Calculated properties

compound	symmetry	case	observed	method	Sommerfeld parameter γ [mJ/(mol K²)]
Pd2C	I4/mcm	-	-	PBEsol+DMFT	2.862
Dy2Ni2Te	P-6m2	-	-	PBEsol+DMFT	13.290
RhCo8	I4/mmm	-	-	PBEsol+DMFT	98.10
Mo15Ru	Pm-3m	same cell size and shape as Ta15Ru	-	PBEsol+DMFT	35.09
YPtPdIn	P6_3mc	-	-	PBEsol+DMFT	5.516
Ni2STe	P-4m2	same cell size and shape as Cu2STe	-	PBEsol+DMFT	18.000
ScTi2N2	Immm	(0 1 0) surface, 8.2 Å thick film	-	PBEsol+DMFT	10.560
CrV2MoN4	P-3m1	+2% biaxial strain in the (0001) plane, other dimensions held	-	PBEsol+DMFT	12.488
Pd3CuZn	Cmcm	-	-	PBEsol+DMFT	4.425
LaNiAl	P4/nmm	-	LaNiAl (phase not stated): Sommerfeld coefficient 1.899 mJ/(mol K²) (heat capacity)	PBEsol+DMFT	4.821
Pd2Ni4ZnCd5	I4/mmm	-	-	PBEsol+DMFT	18.61
Hf4TiW	Amm2	-	-	PBEsol+DMFT	17.460
VCu	P4/mmm	-	-	PBEsol+DMFT	6.978
DyRu2BP	Cmcm	-	-	PBEsol+DMFT	5.385
Co2PtNi	Pmma	at p = 4 GPa	-	PBEsol+DMFT	62.84
YCr4C4	I4/m	-	-	PBEsol+DMFT	26.694
Mo2Co3Si4	Imm2	(010) surface, 5.8 Å film	-	PBEsol+DMFT	17.361
ScNb4Fe5	P4/mmm	-1.2% uniaxial strain along [100]	-	PBEsol+DMFT	65.61
NbCrN	P4/nmm	-	-	PBEsol+DMFT	3.195
Ti3NbCN3	Pmm2	-	-	PBEsol+DMFT	8.112
FeNiGe	P-62m	-	-	PBEsol+DMFT	30.18
MnTa2S6	C2/m	2D slab, 1-layer-thick film	-	PBEsol+DMFT	20.736
Zr3V2Se10	C2/m	-	-	PBEsol+DMFT	84.24
Ti2CoPd3Ge3	Amm2	-	-	PBEsol+DMFT	42.732
Sc3VHf3N8	R-3m	-	-	PBEsol+DMFT	18.05
MoGeO2	R-3m	-3% axial strain in the [11-20] direction	-	PBEsol+DMFT	3.352
TiAg2Al	Fm-3m	-	-	PBEsol+DMFT	6.040
Ti3Ga	Pm-3n	-	-	PBEsol+DMFT	16.580
La2PdZnAs2O2	P-4m2	+1.6% isotropic strain within the (110) plane	-	PBEsol+DMFT	10.272
FeRh2Al3	P4/mmm	-	-	PBEsol+DMFT	8.430
PtNiCu2	P4mm	-	-	PBEsol+DMFT	13.732
VTi5C6	C2/m	+0.75% isotropic strain within the (100) plane	-	PBEsol+DMFT	8.06